Computed values

| Compound | Space group | Functional | Electronic contribution to the dielectric constant | Ionic dielectric constant ε_ion | n | Birefringence | sub-bandgap reflectance | Electronic polarizability volume [Å³ per formula unit] |
|---|---|---|---|---|---|---|---|---|
| Al3KCs2F12 | R-3m, no. 166 | DFT-r2SCAN | 2.04 | 4.84 | 1.43 | 0.000 | 0.031 | 16.6 |